Simulation summary

r2SCAN, against HSE06's band edges gives N on S's site in ZnBeS2 (space group R3m) an EA − EV of 0.46 eV and a trap depth of the deepest defect level, relative to the nearest band edge of 0.46 eV. a hydrogen-like model (on r2SCAN's band mass) gives interstitial F in Cu2HgSnSe3S (space group Cm) (remark: a hydrogen-like estimate) an EA − EV of 0.07 eV and a trap depth of the deepest defect level, relative to the nearest band edge of 0.07 eV. a hydrogen-like model (on r2SCAN+rVV10's band mass) gives Pb on As's site in As2Te2Se (space group R-3m) (remark: a hydrogen-like estimate) an EA − EV of 0.00 eV and a trap depth of the deepest defect level, relative to the nearest band edge of 0.00 eV. r2SCAN, against HSE06's band edges gives the point defect O_{i} in Cu2In2TeS3 (space group #5) an EA − EV of 0.36 eV and a trap depth of the deepest defect level, relative to the nearest band edge of 0.36 eV. r2SCAN+rVV10, against HSE06's band edges gives the point defect As_{Te} in Cd7ZnTe8 (space group #216) an EA − EV of 0.15 eV, a trap depth of the deepest defect level, relative to the nearest band edge of 0.15 eV, a defect PL peak position of 1.39 eV and a classical capture barrier of 7.90 eV. r2SCAN, against HSE06's band edges gives As on Te's site in HgBe7Te8 (space group P-42m) an EA − EV of 0.22 eV and a trap depth of the deepest defect level, relative to the nearest band edge of 0.22 eV.